Within DFT (r2SCAN), ZrRuRhGa (F-43m) is found to have a position of the reflectivity dip of 460 nm and a minimum reflectance of the dip of 40 %.
Ti3SnB (P63/mmc, No. 194) was studied in DFT (r2SCAN), where its position of the reflectivity dip equals 540 nm and its minimum reflectance of the dip equals 39 %.